Simulation summary

Ca2Ni5O12 (P-1) by r2SCAN+U → unit cell volume (19 atoms) 213.9 Å³
NaMo4S8 (R3m) by r2SCAN → unit cell volume (hexagonal axes, 39 atoms) 802.6 Å³
GaIn5As3PSb2 (No. 1) by PBEsol → unit cell volume 344.4 Å³, number of formula units Z 1, volume per atom 28.70 Å³
In2Ba3P4 (No. 12) by SevenNet-0 (machine-learned potential) → unit cell volume (Z = 2) 550.1 Å³
InScRbCsO4 (No. 10) by r2SCAN → unit cell volume 127.2 Å³, number of atoms in the cell 8, volume per atom 15.90 Å³
NiTeO3 (No. 182) by r2SCAN+U → unit cell volume 304.0 Å³, number of formula units Z 4
CoWB (No. 62) by r2SCAN → unit cell volume (Z = 4) 121.0 Å³, volume per atom 10.08 Å³
TaSn2ScO6 (No. 38) by PBEsol → unit cell volume (Z = 2) 272.3 Å³, volume per atom 13.62 Å³
Ba3Ga2Al4 (C2/m) by r2SCAN → unit cell volume 522.2 Å³, number of formula units Z 2, volume per atom 29.01 Å³
BiCsOF2 (No. 12) by r2SCAN → unit cell volume 417.6 Å³, number of atoms in the cell 20, volume per atom 20.88 Å³
Sn6Cu2Ni3Co (No. 164) by PBEsol → unit cell volume (Z = 1) 205.7 Å³
AgRu3Ti4 (No. 47) by PET-OMat-S (machine-learned potential) → unit cell volume (Z = 1) 121.9 Å³, volume per atom 15.24 Å³
Cr2LaNaO8 (No. 82) by r2SCAN → unit cell volume 313.0 Å³, number of atoms in the cell 24
TaGaCa2O6 (No. 87) by PBEsol → unit cell volume 230.4 Å³, number of formula units Z 2, volume per atom 11.52 Å³
InGaAl2O6 (P-3m1) by PBEsol → unit cell volume 102.6 Å³, number of formula units Z 1, volume per atom 10.26 Å³
In3ScO6 (R-3) by LAK → unit cell volume (hexagonal axes, Z = 6) 793.8 Å³
Sc4Se3S (Pm-3m) by LDA → unit cell volume 147.7 Å³, number of formula units Z 1
InPd2Sr (No. 194) by PBEsol → unit cell volume (8 atoms) 183.8 Å³, volume per atom 22.97 Å³
Ni4ErB (No. 191) by r2SCAN → unit cell volume 143.3 Å³, number of atoms in the cell 12, volume per atom 11.94 Å³
Ag6GeO8Se (No. 141) by r2SCAN → unit cell volume (Z = 4) 919.0 Å³, volume per atom 14.36 Å³
TaSb3O8 (P-1) by r2SCAN → unit cell volume (Z = 1) 159.6 Å³, volume per atom 13.30 Å³
CdBaSr2 (No. 99) by r2SCAN+SOC → unit cell volume (4 atoms) 187.6 Å³
BaPt2Sb2 (C2/m) by r2SCAN → unit cell volume (Z = 4) 487.4 Å³
CoAg3F6 (No. 14) by r2SCAN+U → unit cell volume 273.4 Å³, number of atoms in the cell 20
SnGaPd4Ba2 (No. 25) by PBEsol → unit cell volume 191.9 Å³, number of atoms in the cell 8
MoWSSe3 (No. 156) by rev-vdW-DF2 → unit cell volume 119.1 Å³, number of atoms in the cell 6
NbCu2N2Br (No. 187) by PET-MAD-S 1.6 (machine-learned potential) → unit cell volume 78.11 Å³, number of formula units Z 1, volume per atom 13.02 Å³
YSc2CdN (P4/mmm) by r2SCAN → unit cell volume 96.50 Å³, number of formula units Z 1, volume per atom 19.30 Å³
IrO2 (No. 136) by MACE-MPA-0 (machine-learned potential) → unit cell volume 66.66 Å³, number of atoms in the cell 6, volume per atom 11.11 Å³
Y2Ti2Ge2N (I4/mmm) by r2SCAN → unit cell volume 254.9 Å³, number of formula units Z 2
In5N2P2As (R3m) by HSE06 → unit cell volume (hexagonal axes) 654.2 Å³, number of formula units Z 3, volume per atom 21.81 Å³
Ga5P4Bi (No. 160) by HSE06 → unit cell volume (hexagonal axes) 672.6 Å³, number of formula units Z 3, volume per atom 22.42 Å³